First-principles data

Q: What does r2SCAN give for the cesium cadmium selenide Cs4CdSe3 (P-6)?
A: The conventional cell volume is 334.7 Å³ and the number of atoms in the cell is 8.

Task: estimate the r2SCAN+rVV10 result for In2(N2H6)F8·2H2O (P-1).
Answer: cell volume 220.3 Å³ and number of formula units Z 1

Q: What does rev-vdW-DF2 give for manganese disulfide (R-3m)?
A: The unit cell volume (hexagonal axes, 9 atoms) is 159.6 Å³ and the volume per atom is 17.74 Å³.

Task: estimate the r2SCAN result for the lanthanum palladium germanide La28Pd11Ge (Cm).
Answer: unit cell volume (Z = 2) 2476 Å³

Task: estimate the r2SCAN+D3(BJ) result for Ga4GeSb2Te (I-42m).
Answer: volume of the conventional unit cell (Z = 2) 436.2 Å³

Q: What does PET-OMAD-S (machine-learned potential) give for the potassium silver indium hydride K4AgInH8 (Cmmm)?
A: The conventional cell volume is 532.2 Å³ and the number of formula units Z is 2.

Task: estimate the r2SCAN+rVV10 result for the cobalt scandium vanadium sulfide CoScVS4 (C2/m).
Answer: unit cell volume (Z = 4) 490.3 Å³ and volume per atom 17.51 Å³

Task: estimate the r2SCAN result for the lanthanum iron iridium silicide LaFeIrSi2 (I-4m2).
Answer: unit cell volume 172.5 Å³ and number of atoms in the cell 10